Computed values

r²SCAN predicts that the Nd<sub>5</sub>GeSe<sub>4</sub> (110) surface (I4/m) has a work function of 2.47 eV.
r²SCAN gives a gallium–nitrogen divacancy in wurtzite GaN (P6<sub>3</sub>mc) an association energy (V<sub>Ga</sub><sup>•</sup> + V<sub>N</sub><sup>••</sup> -> (V<sub>Ga</sub>-V<sub>N</sub>)<sup>•••</sup>, positive if bound) of 1.77 eV, an association energy (V<sub>Ga</sub><sup>×</sup> + V<sub>N</sub><sup>•</sup> -> (V<sub>Ga</sub>-V<sub>N</sub>)<sup>•</sup>, positive if bound) of 1.82 eV, an association energy (V<sub>Ga</sub>′ + V<sub>N</sub><sup>•</sup> -> (V<sub>Ga</sub>-V<sub>N</sub>)<sup>×</sup>, positive if bound) of 2.06 eV, an association energy (V<sub>Ga</sub>′′ + V<sub>N</sub><sup>•</sup> -> (V<sub>Ga</sub>-V<sub>N</sub>)′, positive if bound) of 2.61 eV and an association energy (V<sub>Ga</sub>′′′ + V<sub>N</sub><sup>•</sup> -> (V<sub>Ga</sub>-V<sub>N</sub>)′′, positive if bound) of 3.01 eV.
r²SCAN gives Sr<sub>2</sub>LaNi<sub>4</sub>Ga<sub>2</sub> (C2/m) an unscreened plasma energy of the conduction electrons of 3.32 eV, a minimum unscreened ħω_p over polarizations of 2.21 eV, a lowest volume plasmon energy E<sub>p</sub> of 11.59 eV, a plasmonic quality factor −ε<sub>1</sub>/ε<sub>2</sub> at 633 nm of 0.22, a fraction of incident sunlight absorbed by an opaque specimen of 41 % and a daylight transmittance of a 10 nm film of 32 %.
HSE gives Pb-site Bi in tetragonal PbTiO<sub>3</sub> (P4mm) (remark: further charges may be stable) a (+/0) CTL above the VBM of 2.63 eV and a (+/0) CTL below the CBM of 0.49 eV.